First-principles data

## TaMo [P4/nmm]
HSE06 results
theoretical band gap: 0.00 eV

## Wadsley–Roth Nb9VO25, valence-band holes
HSE06+SOC results
remark: The holes are so heavy that they may hop rather than move in bands, which the calculation assumes
highest power factor over relaxation time (900 K): 11 ×10¹⁰ W/(m K² s)

## monoclinic FeSn2(BO3)2 [C2/m, no. 12]
r²SCAN+U+rVV10 results
mean Bader charge (Fe): 1.53 e
mean Bader charge (Sn): 1.41 e
mean Bader charge (B): 2.39 e
mean Bader charge (O): -1.52 e

## orthorhombic Y2NiSn6 [Cmmm, no. 65]
r2SCAN results
shear modulus: 44.2 GPa
Young's modulus: 109 GPa
Poisson ratio: 0.24
density: 7.23 g/cm³
hydrostatic bulk modulus: 68.1 GPa
universal anisotropy index: 0.20

## monoclinic Sc8RhCu2 [C2/m, no. 12]
r2SCAN results
remark: metallic, and in good metals electrons carry most of the heat
bulk over shear modulus: 2.17
longitudinal sound speed: 5.38 km/s
transverse sound speed: 2.87 km/s
mean sound speed: 3.21 km/s
Debye temperature: 351 K
minimum lattice thermal conductivity: 0.83 W/(m K)

## rhombohedral VCoRu3Al3 [R-3m, no. 166]
r2SCAN results
root-mean-square Fermi velocity: 4.06 10⁵ m/s
plasma frequency along a: 3.97 eV
plasma frequency along b: 3.97 eV
plasma frequency along c: 3.96 eV

## ordered zincblende Si0.5Ge0.5, Ag_i diffusion, q = +1
r2SCAN results
migration barrier (in all three dimensions): 0.40 eV

## GaAlSbAs [R3m]
r²SCAN+SOC results
remark: The undoped crystal's own electrons and holes change the coefficient by 10 μV/K or more up to 10¹⁹ per cm³ at 300 K, up to 10¹⁹ at 600 K and up to 10²⁰ at 900 K, and the second set's often at heavier doping and lower temperature too. Those values, of which some even have their sign reversed, hang on the gap, and on giving electrons and holes the same relaxation time. r2SCAN usually makes a gap too narrow. HSE06 gives these bands a gap of 0.04 eV
undoped carriers of each sign (300 K): 2.9e+18 per cm³
undoped carriers of each sign (600 K): 9.1e+18 per cm³
undoped carriers of each sign (900 K): 1.8e+19 per cm³

## hexagonal Tl3OAt [P6_3/mmc, no. 194]
r²SCAN+rVV10 results
nearest neighbours (Tl–O): 2.55 Å
nearest neighbours (Tl–At): 3.63 Å

## cubic MgCu7 [Fm-3m, no. 225]
r2SCAN results
electrons per atom (filled shells, Cu 3d): 9.8
band centre from the Fermi level (filled shells, Cu 3d): -3.11 eV

## triclinic CoNi7Si8 [P-1, no. 2], at 600 kelvin
r2SCAN results
cubic forces at classical thermal displacements percent of harmonic: 24
four phonon percent of heat carrying phonons scattering: 5

## orthorhombic Ba3Au2Al2 [Immm, no. 71]
r2SCAN results
bulk modulus: 36 GPa

## triclinic MnTiVSe4 [P1, no. 1], Mg incorporated on the Ti sublattice (Mg_Ti), 1-in-4 replacement
r²SCAN+rVV10 results
theoretical widest gap near the Fermi level: 0.261 eV
theoretical gap between filled and empty levels: 0.261 eV

## monoclinic Na3NpO4(OH)2·6H2O [C2/c, no. 15]
r²SCAN shifted to the HSE06 gap+SOC results
onset of direct absorption at 1 per μm: 3.78 eV
theoretical onset above band gap: 0.40 eV
onset of direct absorption at 10 per μm: 4.71 eV
direct absorption at 589 nm: 0.00 per μm
efficiency of an ideal solar cell 0.5 μm thick by direct absorption: 0.4 %

## rhombohedral Ti3Nb3Pd2 [R32, no. 155]
PBEsol results
density of states within about 0.2 eV of the Fermi level: 0.788 states/eV per atom

## orthorhombic Ca3Al2N4 [Pnna, no. 52]
r2SCAN results
electrons per atom (filled shells, Al 3p): 0.9
band centre from the valence band top (filled shells, Al 3p): -2.72 eV
electrons per atom (filled shells, N 2p): 4.7
band centre from the valence band top (filled shells, N 2p): -1.69 eV